DFT results

lead monoselenide (space group F-43m) / rev-vdW-DF2 / conventional cell volume: 320.3 Å³ / number of atoms in the cell: 8
Ag<sub>2</sub>ZnIn<sub>2</sub>Se<sub>4</sub>S (space group Cm) / HSE12s+SOC / unit-cell volume (20 atoms): 527.8 Å³
Na<sub>5</sub>RhSb<sub>2</sub> (space group Ibam) / r²SCAN / cell volume V: 762.6 Å³ / number of atoms in the cell: 32 / volume per atom: 23.83 Å³
Cd<sub>2</sub>SiGeN<sub>4</sub> (space group I-4) / r²SCAN / unit-cell volume: 198.2 Å³ / number of formula units Z: 2
silver antimony disulfide (space group Pnma) / HSE06+D3 / cell volume V (16 atoms): 354.6 Å³
Au<sub>2</sub>HgIn<sub>2</sub>Sn (space group P-4m2) / r²SCAN / unit cell volume (Z = 1): 144.1 Å³
RbSr2Cl5 (space group I4/mcm) / r²SCAN+rVV10 / volume of the unit cell (Z = 4): 889.0 Å³
LiHfSn (space group P6<sub>3</sub>/mmc) / r²SCAN / volume of the unit cell (6 atoms): 113.6 Å³
TiSiO4 (space group I41/a) / GGA-PBEsol / unit cell volume: 211.2 Å³ / number of formula units Z: 4
Ba<sub>3</sub>Ti<sub>4</sub>F<sub>18</sub> (space group R3) / r²SCAN / volume of the unit cell (hexagonal axes): 1083 Å³ / number of atoms in the cell: 75
K<sub>2</sub>NaLiMo<sub>6</sub>Se<sub>8</sub> (space group P-1) / r²SCAN / unit cell volume: 403.9 Å³ / number of atoms in the cell: 18
LiCoC<sub>4</sub>O<sub>4</sub> (space group I-4m2) / r²SCAN / conventional cell volume (20 atoms): 263.2 Å³
MgZnGeSiN<sub>4</sub> (space group P1) / r²SCAN / unit-cell volume: 175.6 Å³ / number of atoms in the cell: 16 / volume per atom: 10.97 Å³
V5IrSi2 (space group C2) / r²SCAN / unit cell volume (32 atoms): 410.9 Å³
C14 Be<sub>2</sub>V (space group P6<sub>3</sub>/mmc) / HSE / conventional cell volume (12 atoms): 113.9 Å³
Sr8Ru3N8 (space group C2/m) / r²SCAN / unit cell volume: 736.1 Å³ / number of atoms in the cell: 38
Ca<sub>2</sub>PbHf<sub>3</sub>O<sub>9</sub> (space group P4/mmm) / MACE-MPA-0 (machine-learned potential) / volume of the unit cell (Z = 1): 209.8 Å³ / volume per atom: 13.98 Å³
AlGaN<sub>2</sub> (space group P4/mmm) / GGA-PBEsol / unit cell volume: 35.46 Å³ / number of formula units Z: 1
titanium monosulphide (space group P6<sub>3</sub>/mmc) / r²SCAN / volume of the unit cell (4 atoms): 59.33 Å³
Au<sub>4</sub>ZrS<sub>4</sub> (space group I-42m) / HSE / unit cell volume: 412.6 Å³ / number of formula units Z: 2
NbZnLi2O4 (space group P-6m2, #187) / PET-OMat-S (machine-learned potential) / unit cell volume: 92.12 Å³ / number of atoms in the cell: 8
double perovskite barium nickel tungstate / GGA-PBEsol / cell volume: 513.7 Å³ / number of formula units Z: 4
delafossite LaCuO<sub>2</sub> (space group R-3m) / vdW-DF-cx / cell volume (hexagonal axes, Z = 3): 214.1 Å³
Zr<sub>5</sub>AgHg<sub>2</sub> (space group P4<sub>2</sub>/mcm) / r²SCAN / volume of the conventional unit cell (Z = 2): 337.9 Å³ / volume per atom: 21.12 Å³